When ScZnInGa [Pmmm] is calculated with DFT-r2SCAN, the elastic tensor component C$_{44}$ is 59.8 GPa, the elastic tensor component C$_{55}$ is 58.2 GPa and the elastic tensor component C$_{66}$ is 55.7 GPa.

We ran r²SCAN+U+rVV10 on AgCo$_2$F$_{12}$ (silver cobalt fluoride) [P$\bar{1}$] and found that its elastic tensor component C$_{44}$ is 20.8 GPa, its elastic tensor component C$_{55}$ is 23.4 GPa, its elastic tensor component C$_{66}$ is 17.0 GPa, its elastic tensor component C$_{14}$ is -3.6 GPa, its elastic tensor component C$_{15}$ is 0.9 GPa and its elastic tensor component C$_{16}$ is -1.6 GPa.

We ran r²SCAN+rVV10 on MnFeSe4 [P2/m] and found that its elastic tensor component C$_{11}$ is 102 GPa, its elastic tensor component C$_{12}$ is 26.8 GPa, its elastic tensor component C$_{13}$ is 25.7 GPa, its elastic tensor component C$_{22}$ is 110 GPa, its elastic tensor component C$_{23}$ is 25.6 GPa and its elastic tensor component C$_{33}$ is 35.4 GPa.

We ran DFT-r2SCAN on TaV$_2$InC$_2$ (tantalum vanadium indium carbide) [P6$_3$/mmc] and found that its elastic tensor component C$_{11}$ is 368 GPa, its elastic tensor component C$_{12}$ is 76.0 GPa, its elastic tensor component C$_{13}$ is 103 GPa, its elastic tensor component C$_{33}$ is 326 GPa and its elastic tensor component C$_{44}$ is 115 GPa.

We ran DFT-r2SCAN on Sr3Ga4Al2 [P-6m2] and found that its elastic tensor component C$_{11}$ is 111 GPa, its elastic tensor component C$_{12}$ is 28.9 GPa, its elastic tensor component C$_{13}$ is 17.8 GPa, its elastic tensor component C$_{33}$ is 71.4 GPa and its elastic tensor component C$_{44}$ is 28.2 GPa.

When Br2 Cu2 O5 Te2 [P$\bar{4}$] is calculated with DFT-r2SCAN, the elastic tensor component C$_{16}$ is 6.3 GPa.

When EuSnF$_7$ (europium tin fluoride) [P2$_1$] is calculated with r²SCAN and HSE06, the elastic tensor component C$_{46}$ is 2.9 GPa.

We ran r²SCAN+rVV10 on Sb1 Se4 Sn1 [C2/m] and found that its elastic tensor component C$_{44}$ is 32.1 GPa, its elastic tensor component C$_{55}$ is 15.6 GPa, its elastic tensor component C$_{66}$ is 11.0 GPa, its elastic tensor component C$_{15}$ is -1.1 GPa, its elastic tensor component C$_{25}$ is 1.2 GPa and its elastic tensor component C$_{35}$ is -14.6 GPa.

When C$_{22}$H$_{16}$CoN$_{14}$S$_2$ [P$\bar{1}$] is calculated with r²SCAN+rVV10, the elastic tensor component C$_{45}$ is -0.7 GPa, the elastic tensor component C$_{46}$ is -3.7 GPa and the elastic tensor component C$_{56}$ is -1.4 GPa.

We ran r²SCAN+U on ZnVF$_5$ (zinc vanadium fluoride) [C2/c] (remark: elastically unstable) and found that its elastic tensor component C$_{46}$ is 12.3 GPa.

We ran r²SCAN+rVV10 on NiCo2Se6 [C2/m] (remark: elastically unstable) and found that its elastic tensor component C$_{46}$ is 7.5 GPa.

When NbNi$_9$Sn$_2$ intermetallic [P4/mmm] is calculated with DFT-r2SCAN, the elastic tensor component C$_{11}$ is 291 GPa, the elastic tensor component C$_{12}$ is 151 GPa, the elastic tensor component C$_{13}$ is 155 GPa, the elastic tensor component C$_{33}$ is 282 GPa, the elastic tensor component C$_{44}$ is 110 GPa and the elastic tensor component C$_{66}$ is 110 GPa.